Computed values

HSEsol gives NbPtGe [Pnma, orthorhombic] a unit-cell volume (Z = 4) of 186.5 Å³.

DFT (PBE) predicts that Ti3Fe10Si7 [I4/mmm, tetragonal] has a unit-cell volume of 444.0 Å³, a number of atoms in the cell of 40 and a volume per atom of 11.10 Å³.

r2SCAN meta-GGA predicts that Ti6C4As [Cmcm, orthorhombic] has a unit-cell volume of 522.7 Å³, a number of atoms in the cell of 44 and a volume per atom of 11.88 Å³.

PET-OMAD-S+D3(BJ) (machine-learned potential) predicts that MgZnSe2 [R3m, rhombohedral] has a unit-cell volume (hexagonal axes) of 281.1 Å³ and a number of formula units Z of 3.

PET-OMat-S (machine-learned potential) gives In2Al5 [C2/m, monoclinic] a unit-cell volume of 283.5 Å³, a number of formula units Z of 2 and a volume per atom of 20.25 Å³.

r2SCAN meta-GGA predicts that HfTi2CuN [P4/mmm, tetragonal] has a unit-cell volume of 72.05 Å³, a number of formula units Z of 1 and a volume per atom of 14.41 Å³.

PET-OMAD-S (machine-learned potential) predicts that AlPS2TeSe [P1, triclinic] has a unit-cell volume (6 atoms) of 152.5 Å³.

DFT (PBEsol) predicts that Ti2Mo2N3 [I4/mmm, tetragonal] has a unit-cell volume of 146.7 Å³, a number of formula units Z of 2 and a volume per atom of 10.48 Å³.

DFT-LDA gives MgScZn2 [Fm-3m, cubic] a unit-cell volume of 261.5 Å³, a number of formula units Z of 4 and a volume per atom of 16.35 Å³.

SevenNet-0 (machine-learned potential) predicts that Ca2ScSbO6 [Fm-3m, cubic] has a unit-cell volume (40 atoms) of 521.4 Å³.

revPBE gives NaSb [P4/mmm, tetragonal] a unit-cell volume of 55.52 Å³ and a number of formula units Z of 1.

r2SCAN meta-GGA predicts that Li3MgSn4 [Im-3m, cubic] has a unit-cell volume (Z = 2) of 340.8 Å³.

r2SCAN+rVV10 gives AgGeSb2 [Pm, monoclinic] a unit-cell volume (80 atoms) of 2054 Å³.

HSE06 hybrid DFT predicts that Be7Mn2O11 [P2_1, monoclinic] has a unit-cell volume (Z = 2) of 310.4 Å³.

r2SCAN meta-GGA predicts that NaPtH [P4/mmm, tetragonal] has a unit-cell volume of 38.25 Å³, a number of formula units Z of 1 and a volume per atom of 12.75 Å³.

SevenNet-l3i5 (machine-learned potential) gives Sr2LaBiO6 [R-3, rhombohedral] a unit-cell volume (hexagonal axes, Z = 3) of 499.6 Å³ and a volume per atom of 16.65 Å³.